{"compound": "K2Sn(NH2)6", "space_group": "R-3", "method": "r²SCAN", "distance to the convex hull [meV/atom]": 0.0, "E_coh per atom [eV/atom]": 3.30, "crystallographic density D_x [g/cm^3]": 2.11, "DFT+SOC formation energy [eV/atom]": -0.362, "experiment": "K2Sn(NH2)6 (R-3m): density 2.15 g/cm³ (powder)"}
{"compound": "orthorhombic Ba2In2Se5", "space_group": "#61", "system": "cell and ions relaxed in r2SCAN+rVV10", "method": "HSE06", "calculated direct band gap [eV]": 2.36}
{"compound": "Ni5Ga3Sn2", "space_group": "Cmcm", "method": "r²SCAN", "C44 [GPa]": 68.5, "C55 [GPa]": 68.5, "C66 [GPa]": 75.9}
{"compound": "L10 PtV", "system": "+1% [001] uniaxial strain", "method": "MEAM (force field)", "min. optical phonon freq. at Γ (imag. as negative) [1/cm]": 216.0}
{"compound": "orthorhombic In2S2Se2Sr", "space_group": "#66", "method": "PET-MAD-S 1.6+D3(BJ) (machine-learned potential)", "min. optical phonon freq. at Γ (imag. as negative) [1/cm]": 49.33, "average κ_L at room temperature [W/mK]": 2.197, "mean phonon thermal conductivity κ_ph at room temperature, excluding phonon-isotope scattering [W/mK]": 2.213}
{"compound": "MnFe2Co3", "space_group": "P4/mmm", "system": "+2.4% biaxial strain in the (110) plane", "method": "BLYP", "average DOS within approximately ±0.2 eV of the Fermi level [states/eV per atom]": 0.418, "near-E_F spin polarization [%]": -9.45, "maximum site-projected spin moment [μB]": 3.228}
{"compound": "Mn4Pd5Cu", "space_group": "Pmmm", "method": "r²SCAN with spin–orbit coupling", "Cu orbital moment for magnetization along the c axis [μB]": 0.005, "orbital magnetic moment of copper with spins along the a axis [μB]": 0.005}
{"compound": "hexagonal Ga2NaPt3", "space_group": "#191", "method": "r²SCAN", "bulk modulus K [GPa]": 135}